DFT-r2SCAN gives Pb3SSe2 in P-3m1 an entropy at 298.15 K of 299.04 J/(mol K).